Calculated properties

MnSn5Br12 in C2/m by r²SCAN+U+rVV10 -> hole eff. mass (in-plane) 1.7 m₀, hole DOS effective mass 4.0 m₀, effective density of states at the valence band edge at 300 K 2e+20 per cm³, energy separation to the next valence band of the same spin 0.00 eV, depth of the opposite-spin valence-band top below the VBM 0.02 eV
CrSBr in Pmmn, no. 59 by r²SCAN+rVV10 -> hole eff. mass (in-plane) 0.83 m₀, hole DOS effective mass 0.87 m₀, effective density of states at the valence band edge at 300 K 2e+19 per cm³, energy separation to the next valence band of the same spin 0.33 eV, depth of the opposite-spin valence-band top below the VBM 0.43 eV
CrGdBr$_{6}$ in C2, no. 5 by r²SCAN+U+rVV10 -> hole eff. mass (in-plane) 4.0 m₀, hole DOS effective mass 4.0 m₀, effective density of states at the valence band edge at 300 K 2e+20 per cm³, energy separation to the next valence band of the same spin 0.06 eV, depth of the opposite-spin valence-band top below the VBM 0.02 eV